1. α-SnO (P4/nmm): r²SCAN+rVV10 energy of exfoliation 30.5 meV/Å^2
2. ZnS2O6Cl2 (P-3): r²SCAN+rVV10 energy of exfoliation 7.1 meV/Å^2, exfoliation energy per atom 13 meV/atom, IE (monolayer) 7.84 eV, electron affinity E_EA of the free-standing monolayer 2.97 eV
3. RuNiBa2Si2 (P-4m2): r²SCAN+rVV10 energy of exfoliation 42.7 meV/Å^2, exfoliation energy per atom 114 meV/atom, single-layer electronic density of states at the Fermi energy 0.98 per eV per atom, monolayer work function 2.52 eV, out-of-plane distance between a layer's outermost nuclei 5.71 Å
4. TaOBr2 (C2/m): r²SCAN+rVV10 energy of exfoliation 15.1 meV/Å^2, exfoliation energy per atom 50 meV/atom, IE (monolayer) 5.68 eV
5. MoTe2 (molybdenum ditelluride) (P6_3mc): r²SCAN+rVV10 energy of exfoliation 20.8 meV/Å^2, exfoliation energy per atom 76 meV/atom, E_exf (lower-energy stacking) 22.5 meV/Å^2, IE (monolayer) 5.08 eV
6. 1T-vanadium diselenide: r²SCAN+rVV10 energy of exfoliation 22.3 meV/Å^2
7. Ni(NO3)2 (nickel(II) nitrate) (R-3): r²SCAN+U+rVV10 energy of exfoliation 21.8 meV/Å^2, E_exf (no vdW term) 3.8 meV/Å^2
8. WNbSeS3 (Pm): r²SCAN+rVV10 energy of exfoliation 24.3 meV/Å^2, exfoliation energy per atom 76 meV/atom, E_exf (lower-energy stacking) 24.7 meV/Å^2, single-layer electronic density of states at the Fermi energy 0.39 per eV per atom, vacuum level shift ΔE_vac across the layer 0.26 eV